DFT results

Cu2AlBS4 in I-4 was studied in r²SCAN, where its m_h (∥ ab) equals 1.6 m₀ and its c-axis hole effective mass equals 1.2 m₀. Within r2SCAN+rVV10, Cs2P2S6 in Immm is found to have a m_h* along a of 0.84 m₀, a c-axis hole effective mass of 1.9 m₀ and a hole effective mass along b of 9.1 m₀. CaBi2Te4 in R-3m was studied in r2SCAN+rVV10, where its m_h (∥ ab) equals 0.42 m₀ and its c-axis hole effective mass equals 2.3 m₀. 2H-tantalum diselenide in P63/mmc was studied in r2SCAN+rVV10, where its m_h (∥ ab) equals 1.1 m₀ and its c-axis hole effective mass equals 2.8 m₀.